First-principles data

With r2SCAN, we obtain for LaYCu4 [Immm] a unit cell volume (12 atoms) of 232.7 Å³. With HISS, we obtain for CdHgSe2 [Cm] a unit cell volume (16 atoms) of 458.8 Å³. Calculations on Sn [I4/m] with r2SCAN yield a unit cell volume (16 atoms) of 447.8 Å³ and a volume per atom of 27.99 Å³. Calculations on W3Ru [Immm] with optPBE-vdW yield a unit cell volume (8 atoms) of 126.5 Å³. Calculations on Sb2Se3 [Fdd2] with SevenNet-0 (machine-learned potential) (remark: doubtful: it relaxed to a cell whose proportions differ from the given one's by over 8%) yield a unit cell volume (Z = 8) of 1258 Å³ and a volume per atom of 31.45 Å³. With PET-OMAD-S (machine-learned potential), we obtain for ZrGeTe [P4/nmm] a unit cell volume (Z = 2) of 126.5 Å³ and a volume per atom of 21.09 Å³. Calculations on Ca2MgAsN [P4/mmm] with r2SCAN yield a unit cell volume of 95.75 Å³, a number of atoms in the cell of 5 and a volume per atom of 19.15 Å³. Calculations on ScTaN2F2 [P-4m2] with SevenNet-0 (machine-learned potential) yield a unit cell volume (6 atoms) of 68.50 Å³ and a volume per atom of 11.42 Å³. Calculations on alpha-LiAlO2 with r2SCAN+rVV10 yield a unit cell volume (hexagonal axes) of 95.16 Å³ and a number of atoms in the cell of 12. With PBEsol, we obtain for ZrAgIn [F-43m] a unit cell volume (12 atoms) of 263.9 Å³. With r2SCAN, we obtain for Au2Zn2Al [Cmc21] a unit cell volume of 325.9 Å³, a number of atoms in the cell of 20 and a volume per atom of 16.30 Å³. With r2SCAN, we obtain for ZrOs2 [I4/mmm] a unit cell volume (Z = 2) of 99.12 Å³ and a volume per atom of 16.52 Å³.